DFT results

| formula | space group | theory | result |
|---|---|---|---|
| Ra4Sb3 | I-43d | GGA-PBEsol | volume of the conventional unit cell (Z = 4) 1199 Å³ |
| VS2 | R3m | r2SCAN+D3(BJ)-ATM | unit-cell volume (hexagonal axes) 158.5 Å³; number of formula units Z 3 |
| Rb2LiYI6 | Fm-3m | GGA-PBEsol | cell volume V (40 atoms) 1620 Å³ |
| H2CdO2 | P-3m1 | PBE+D3(BJ) | conventional cell volume (Z = 1) 50.12 Å³ |
| VSi2 | Cmcm | HSEsol | cell volume (12 atoms) 150.4 Å³; volume per atom 12.53 Å³ |
| MgHg3S2Se2 | R3m | MACE-MPA-0 (machine-learned potential) | unit-cell volume (hexagonal axes) 673.5 Å³; number of formula units Z 3 |
| Ti5Al2C3 MAX phase | - | r²SCAN | cell volume (hexagonal axes, Z = 3) 394.4 Å³ |
| Fe7Pt8Pd | Cmmm | EAM (force field) | conventional cell volume (Z = 2) 418.8 Å³; volume per atom 13.09 Å³ |
| Sc4CoRh2Zn | R-3m | r²SCAN | unit cell volume (hexagonal axes, 24 atoms) 403.2 Å³ |
| MnCo7 | Fm-3m | r²SCAN | unit cell volume 357.4 Å³; number of atoms in the cell 32 |
| KSr2AsO | P4/mmm | r2SCAN+rVV10 | volume of the unit cell 124.4 Å³; number of formula units Z 1 |
| Gd5Ru2O12 | C2/m | r²SCAN | volume of the unit cell 516.4 Å³; number of atoms in the cell 38 |
| InGaAl2N3As | Pm | r²SCAN | conventional cell volume (Z = 1) 114.4 Å³; volume per atom 14.30 Å³ |
| CsLu9In8Se18 | C2/m | r²SCAN | volume of the conventional unit cell 2014 Å³; number of formula units Z 2 |
| Co3Pt2 | P-3m1 | GGA-PBEsol | unit cell volume 126.7 Å³; number of formula units Z 2; volume per atom 12.67 Å³ |
| BeGeN2 | Pmc2_1 | r²SCAN | unit cell volume 73.44 Å³; number of formula units Z 2; volume per atom 9.180 Å³ |